Computed values

formula & space group & functional & result \\
\hline
tetragonal ScNiSr$_2$PO$_3$ & #129 & r2SCAN & Ni 3d orbital occupancy per atom 8.9; centre of gravity of the occupied Ni 3d states with respect to the Fermi energy -2.49 eV; Sc 3d orbital occupancy per atom 1.3; centre of gravity of the occupied Sc 3d states with respect to the Fermi energy -4.51 eV; P 3p orbital occupancy per atom 4.1; centre of gravity of the occupied P 3p states with respect to the Fermi energy -3.97 eV \\
tetragonal Zn$_2$Cu$_4$TiMg & #123 & r2SCAN & Ti 3d orbital occupancy per atom 3.2; centre of gravity of the occupied Ti 3d states with respect to the Fermi energy -1.90 eV; Cu 3d orbital occupancy per atom 9.8; centre of gravity of the occupied Cu 3d states with respect to the Fermi energy -3.40 eV; Zn 3d orbital occupancy per atom 10; centre of gravity of the occupied Zn 3d states with respect to the Fermi energy -7.38 eV \\
La2CuAl & Imm2 & r2SCAN & La 5d orbital occupancy per atom 2.4; centre of gravity of the occupied La 5d states with respect to the Fermi energy -1.59 eV; La 4f orbital occupancy per atom 0.2; centre of gravity of the occupied La 4f states with respect to the Fermi energy -1.19 eV; Cu 3d orbital occupancy per atom 9.7; centre of gravity of the occupied Cu 3d states with respect to the Fermi energy -3.17 eV \\
orthorhombic cesium thiocyanate & #62 & r2SCAN+rVV10 & S 3p orbital occupancy per atom 4.4; barycentre of the filled part of the S 3p band referenced to the valence band edge E$_v$ -1.66 eV \\
CsLuW2O8 & P2/c & r2SCAN & W 5d orbital occupancy per atom 3.1; barycentre of the filled part of the W 5d band referenced to the valence band edge E$_v$ -3.77 eV; O 2p orbital occupancy per atom 4.8; barycentre of the filled part of the O 2p band referenced to the valence band edge E$_v$ -2.13 eV \\
monoclinic ScAs$_3$O$_9$ & #9 & r2SCAN & Sc 3d orbital occupancy per atom 1.1; barycentre of the filled part of the Sc 3d band referenced to the valence band edge E$_v$ -2.69 eV; As 4s orbital occupancy per atom 0.5; barycentre of the filled part of the As 4s band referenced to the valence band edge E$_v$ -8.69 eV; As 4p orbital occupancy per atom 1.2; barycentre of the filled part of the As 4p band referenced to the valence band edge E$_v$ -4.73 eV \\
monoclinic C$_4$H$_4$Al$_2$Br$_6$N$_2$ & #14 & r2SCAN+rVV10 & Al 3p orbital occupancy per atom 1.0; barycentre of the filled part of the Al 3p band referenced to the valence band edge E$_v$ -2.35 eV; C 2p orbital occupancy per atom 2.4; barycentre of the filled part of the C 2p band referenced to the valence band edge E$_v$ -5.41 eV; N 2p orbital occupancy per atom 3.1; barycentre of the filled part of the N 2p band referenced to the valence band edge E$_v$ -5.44 eV \\
monoclinic IrCoTlCl$_6$ & #5 & r2SCAN+U+rVV10 & Tl 6s orbital occupancy per atom 2.0; barycentre of the filled part of the Tl 6s band referenced to the valence band edge E$_v$ -3.78 eV; Tl 6p orbital occupancy per atom 0.7; Co 3d orbital occupancy per atom 7.2; barycentre of the filled part of the Co 3d band referenced to the valence band edge E$_v$ -3.85 eV; Ir 5d orbital occupancy per atom 7.4 \\
monoclinic Sr$_5$Si$_2$N$_6$ & #12 & r2SCAN & Si 3p orbital occupancy per atom 1.1; barycentre of the filled part of the Si 3p band referenced to the valence band edge E$_v$ -3.56 eV; N 2p orbital occupancy per atom 4.7; barycentre of the filled part of the N 2p band referenced to the valence band edge E$_v$ -1.90 eV \\
MgTi2Pt2CuZn2 & P-4m2 & r2SCAN & Zn 3d orbital occupancy per atom 10; centre of gravity of the occupied Zn 3d states with respect to the Fermi energy -7.27 eV \\
orthorhombic Al$_4$Ga$_3$Ag & #44 & r2SCAN & Al 3p orbital occupancy per atom 2.0; centre of gravity of the occupied Al 3p states with respect to the Fermi energy -4.38 eV \\
monoclinic C$_5$H$_{10}$ClN$_3$ & #14 & r2SCAN+rVV10 & Cl 3p orbital occupancy per atom 5.7; barycentre of the filled part of the Cl 3p band referenced to the valence band edge E$_v$ -1.23 eV \\